1. U3Ni2P4 (No. 12): r²SCAN energy of formation -1.04 eV/atom
2. Na3LiBe2S4 (No. 8): r²SCAN (remark: doubtful) hole mass (harmonic mean over directions) 2.092 m_e
3. GexTi1−xO2 (x = 0.881) (No. 136), chemically disordered alloy: r²SCAN mixing energy 11.9 meV/atom, interaction parameter 0.340 eV per shared site, density 5.96 g/cm³, volume above Vegard's law 0.1 %
4. Ni2Be2P (No. 156): r²SCAN energy of formation -0.44 eV/atom
5. Ca2RuGa2 (Immm): r²SCAN shear modulus 26.5 GPa, Young's modulus 68.6 GPa, Poisson ratio 0.30, density 4.84 g/cm³, hydrostatic bulk modulus 55.8 GPa, universal anisotropy index 4.0
6. YAgGe2S4 (P2/m): HSE06 calculated smallest direct gap 1.584 eV, hole mass (harmonic mean over directions) 0.265 m_e
7. Ba8Pd4Pt (No. 166): r²SCAN states at Fermi level with spin-orbit coupling 0.45 per eV per atom
8. pyrite-type tin(IV) oxide (No. 205): revM11 calculated band gap 8.22 eV; vs experiment: SnO2 (phase not stated): band gap 3.6 eV (bulk, approximate)